First-principles data

| Crystal | Space group | Theory | Result |
|---|---|---|---|
| LiAl(SO3)2·10H2O | P1 | r2SCAN+rVV10 | unit cell volume (40 atoms) 312.4 Å³ |
| TaNbVN$_{3}$ | #156 | GGA-PBEsol | volume of the conventional unit cell 117.6 Å³; number of atoms in the cell 12 |
| CdPbS2 | P-4m2 | GGA-PBE | unit cell volume (Z = 1) 124.0 Å³ |
| TiVRu$_{2}$ | #225 | LDA | cell volume V (16 atoms) 213.2 Å³; volume per atom 13.32 Å³ |